AuIF6 [Fm-3m] / WC (remark: doubtful: it includes the strain energy of another functional's geometry) / total-energy difference E − E_Immm: 0.010 meV per atom